{"compound": "InP(110) contacted by Er3Si5", "method": "r2SCAN with HSE06 band edges", "remark": "this method failed a lab check: a barrier's change between two contacts on one III–V crystal; this method failed a lab check: a barrier's change between two nitrides or other such compounds on Si or Ge; 4f levels left out", "n-SBH [eV]": 0.42, "p-SBH [eV]": 0.92}
{"compound": "I4/mcm W2B(001) on P-31m PbSb2O6(10-12)", "method": "r2SCAN+rVV10 with HSE06 band edges", "remark": "this method failed a lab check: a barrier's change between two metals on one substrate", "n-SBH [eV]": 0.32, "p-SBH [eV]": 2.89}
{"compound": "ReO3 on 6H-SiC(000-1)", "method": "r2SCAN with HSE06 band edges", "remark": "this method failed its lab check", "n-SBH [eV]": 1.48, "p-SBH [eV]": 1.43}
{"compound": "P63/mmc NbSe2(0001)/R3m MoS2(0001)", "method": "r2SCAN+rVV10 with HSE06 band edges", "remark": "this method failed a lab check: a barrier's change between two metals on one substrate", "n-SBH [eV]": 1.15, "p-SBH [eV]": 0.263}
{"compound": "Fm-3m HfN(100)/Fm-3m GeTe(100)", "method": "r2SCAN+rVV10 with HSE06 band edges", "remark": "this method failed a lab check: a barrier's change between two metals on one substrate", "n-SBH [eV]": 0.129, "p-SBH [eV]": 0.152}
{"compound": "P63/mmc Ti(10-10)/Pn-3m SiC2N4(100)", "method": "r2SCAN+rVV10 with HSE06 band edges", "remark": "this method failed a lab check: a barrier's change between two metals on one substrate", "n-SBH [eV]": 2.59, "p-SBH [eV]": 2.98}
{"compound": "I4/m Nb5Te4(100) on C2/m As2Te3(001)", "method": "r2SCAN+rVV10 with HSE06 band edges", "remark": "this method failed a lab check: a barrier's change between two metals on one substrate", "n-SBH [eV]": 0.31, "p-SBH [eV]": 0.36}
{"compound": "Ce(001) on KBr(110) (rock salt structure)", "method": "r2SCAN+rVV10 with HSE06 band edges", "n-SBH [eV]": 1.00}
{"compound": "Pa-3 CoS2(100)/F-43m BN(100)", "method": "r2SCAN+rVV10 with HSE06 band edges", "remark": "this method failed a lab check: a barrier's change between two metals on one substrate", "n-SBH [eV]": 4.34, "p-SBH [eV]": 1.45}
{"compound": "a-Ta0.8Si0.2O2.06N0.23/Si3Ge interface", "method": "r2SCAN with hybrid band edges", "remark": "a learned potential made the glass; this method failed its lab check", "conduction band offset (CBO, barrier for electrons) [eV]": 0.597, "valence band offset (VBO, barrier for holes) [eV]": 3.68}
{"compound": "HfSi on Si(001), with segregated W", "method": "r2SCAN with HSE06 band edges", "remark": "this method failed its lab check", "n-SBH [eV]": 0.44, "p-SBH [eV]": 0.68}
{"compound": "HfSiS/monolayer MoS2 contact", "method": "r2SCAN+rVV10 with HSE06 band edges", "remark": "this method failed a lab check: a barrier's change between two contacts, against spectra", "n-SBH [eV]": 0.677, "p-SBH [eV]": 1.40}
{"compound": "Pm-3m FeNi3(100)/P2/c InNbO4(010)", "method": "r2SCAN+rVV10 with HSE06 band edges", "remark": "this method failed a lab check: a barrier's change between two metals on one substrate", "n-SBH [eV]": 1.13, "p-SBH [eV]": 3.74}
{"compound": "P63/mmc Tc(0001) on P21/c La2SiO5(010)", "method": "r2SCAN+rVV10 with HSE06 band edges", "remark": "this method failed a lab check: a barrier's change between two metals on one substrate", "n-SBH [eV]": 2.34, "p-SBH [eV]": 3.90}
{"compound": "Pmmn Cu3Al(001)/R-3 Y6WO12(10-11)", "method": "r2SCAN+rVV10 with HSE06 band edges", "remark": "this method failed a lab check: a barrier's change between two metals on one substrate", "n-SBH [eV]": 0.23, "p-SBH [eV]": 4.19}
{"compound": "P21/m TaSe3(001)/I-43d Sc4C3(110)", "method": "r2SCAN+rVV10 with HSE06 band edges", "remark": "this method failed a lab check: a barrier's change between two metals on one substrate", "n-SBH [eV]": 0.795, "p-SBH [eV]": 0.174}
{"compound": "P-3m1 Sb2Te(0001) on P63/mmc WSe2(0001)", "method": "r2SCAN+rVV10 with HSE06 band edges", "remark": "this method failed a lab check: a barrier's change between two metals on one substrate", "n-SBH [eV]": 0.578, "p-SBH [eV]": 0.838}
{"compound": "Pm-3m ZrRu(100) on Pmc21 AlInN2(010) [wurtzite (10-10)]", "method": "r2SCAN+rVV10 with HSE06 band edges", "remark": "this method failed a lab check: a barrier's change between two metals on one substrate", "n-SBH [eV]": 0.42, "p-SBH [eV]": 2.10}
{"compound": "Fd-3m LiGa(111)/Cm AlGa3N4(010) [wurtzite (11-20)]", "method": "r2SCAN+rVV10 with HSE06 band edges", "remark": "this method failed a lab check: a barrier's change between two metals on one substrate", "n-SBH [eV]": 1.82, "p-SBH [eV]": 1.91}
{"compound": "P213 RhSi(100)/P4/nmm PrOI(001)", "method": "r2SCAN+rVV10 with HSE06 band edges", "remark": "this method failed a lab check: a barrier's change between two metals on one substrate; 4f levels left out", "n-SBH [eV]": 1.37, "p-SBH [eV]": 2.95}
{"compound": "P63/mmc Cr2AlC(0001)/P-3m1 La2O3(0001)", "method": "r2SCAN+rVV10 with HSE06 band edges", "remark": "this method failed a lab check: a barrier's change between two metals on one substrate", "n-SBH [eV]": 1.32, "p-SBH [eV]": 3.96}
{"compound": "Al3Sc(111) on YOF(0001) (rhombohedral oxyfluoride structure)", "method": "r2SCAN+rVV10 with HSE06 band edges", "n-SBH [eV]": 2.36}
{"compound": "Fm-3m LaMg3(111)/P63/mmc MoSe2(0001)", "method": "r2SCAN+rVV10 with HSE06 band edges", "remark": "this method failed a lab check: a barrier's change between two metals on one substrate", "n-SBH [eV]": 0.40, "p-SBH [eV]": 1.00}
{"compound": "GaAs(001) contacted by Ni3Si", "method": "r2SCAN with HSE06 band edges", "remark": "this method failed its lab check", "n-SBH [eV]": 0.82, "p-SBH [eV]": 0.41}